First-principles data

At the rVV10 level, SrRhNiGa2 (I-4m2, tetragonal) shows a unit cell volume of 193.6 Å³ and a number of atoms in the cell of 10.
At the r2SCAN meta-GGA level, Tl2Pd3S4 (Fmmm, orthorhombic) shows a volume of the conventional unit cell (Z = 4) of 817.2 Å³.
According to r²SCAN+rVV10+SOC, Ca2La2IrRu3Sn4 (Fmm2, orthorhombic) has a cell volume V of 1154 Å³ and a number of atoms in the cell of 48.
At the r²SCAN+rVV10 level, K7Na7Ta2Nb12O28 (P-3, trigonal) shows a cell volume (Z = 1) of 650.7 Å³.
At the DFT-LDA level, ZrSiC2 (P63mc, hexagonal) shows a volume of the unit cell of 104.4 Å³, a number of atoms in the cell of 8 and a volume per atom of 13.05 Å³.
According to r2SCAN meta-GGA, TiIrPdGa (I-4m2, tetragonal) has a cell volume of 115.9 Å³ and a number of atoms in the cell of 8.
According to PET-OMAD-S (machine-learned potential), Y2W2S9 (P-1, triclinic) has a unit cell volume of 549.0 Å³, a number of formula units Z of 2 and a volume per atom of 21.12 Å³.
At the DFT-LDA level, HfNb3 (P-6m2, hexagonal) shows a volume of the unit cell (Z = 1) of 73.32 Å³.
According to SCAN, InGaO3 (Cm, monoclinic) has a unit cell volume (Z = 4) of 300.1 Å³ and a volume per atom of 15.00 Å³.
At the r²SCAN+U+rVV10 level, GaCrO3 (R3c, rhombohedral) shows a unit-cell volume (hexagonal axes) of 289.8 Å³ and a number of atoms in the cell of 30.
At the r2SCAN meta-GGA level, AlB3N3Sb (Cm, monoclinic) shows a unit cell volume (16 atoms) of 198.8 Å³.
At the r2SCAN meta-GGA level, A15 V3Ir shows a unit cell volume (Z = 2) of 107.6 Å³.
At the PET-OMAD-S (machine-learned potential) level, Sc2Ga2AlAs5 (I-4m2, tetragonal) shows a conventional cell volume (Z = 2) of 494.4 Å³.
According to r2SCAN meta-GGA, YSiO (P4/nmm, tetragonal) has a cell volume (6 atoms) of 107.3 Å³.
According to r2SCAN meta-GGA, Ba2ZnBr4F2 (P-4m2, tetragonal) has a cell volume V (9 atoms) of 244.3 Å³.
At the PET-OMat-S (machine-learned potential) level, Si3GeC2 (Cm, monoclinic) shows a volume of the conventional unit cell of 162.8 Å³ and a number of formula units Z of 2.